LiLa4CuO8 (space group Cmmm, #65) was studied in HSE06 hybrid DFT, where its calculated energy gap equals 2.64 eV.
Within r2SCAN meta-GGA, Ce2Pt2Cd (space group P4/mbm) is found to have a Bader volume averaged over Ce sites of 20.3 Å3, a Bader volume averaged over Pt sites of 26.1 Å3 and a Bader volume averaged over Cd sites of 25.1 Å3.
Na2Hg2CaBi2 (space group R-3m) (-1% biaxial strain in the (0001) plane) was studied in HSE06 hybrid DFT, where its average DOS within approximately ±0.2 eV of the Fermi level equals 0.311 states/eV per atom, its energy difference ΔE with respect to the unstrained lattice equals 1.326 meV atom⁻¹ and its average in-plane stress (tensile positive) equals -0.668 GPa.
Within r2SCAN meta-GGA, Ta5Nb6W (space group Immm) is found to have a Vzz at the W nucleus of -3.19 ×10²¹ V/m² and an electric field gradient asymmetry η at the tungsten nucleus of 0.72.